DFT results

Crystal; Space group; Functional; Result
La6Ru3Au; #11; r2SCAN; maximum ρλ over the transport axes 40.5 ×10⁻¹⁶ Ω m²
Sc3Zr3NiTe2; #189; r2SCAN; maximum ρλ over the transport axes 39.5 ×10⁻¹⁶ Ω m²
Mg3RhPd2In3; P-62m; r2SCAN; maximum ρλ over the transport axes 15.2 ×10⁻¹⁶ Ω m²
Ba7PdAu4; #8; r2SCAN; maximum ρλ over the transport axes 53.2 ×10⁻¹⁶ Ω m²
BaLa14Y; #38; r2SCAN; maximum ρλ over the transport axes 42.1 ×10⁻¹⁶ Ω m²
HfZnAl4; #65; r2SCAN; maximum ρλ over the transport axes 19.0 ×10⁻¹⁶ Ω m²
YNi3CuAl; #10; r2SCAN; maximum ρλ over the transport axes 13.5 ×10⁻¹⁶ Ω m²
Sm2Zn17; #194; r2SCAN; maximum ρλ over the transport axes 22.7 ×10⁻¹⁶ Ω m²
Sr3Pd2Zn4; #12; r2SCAN; maximum ρλ over the transport axes 24.3 ×10⁻¹⁶ Ω m²
CaAg3Ga2; #65; r2SCAN; maximum ρλ over the transport axes 17.4 ×10⁻¹⁶ Ω m²
NiSi3; P21/m; r2SCAN; maximum ρλ over the transport axes 19.3 ×10⁻¹⁶ Ω m²
MoNi12In3; #123; r2SCAN; "maximum ρλ over the transport axes 68.3 ×10⁻¹⁶ Ω m²; spin polarization of the current 19 %"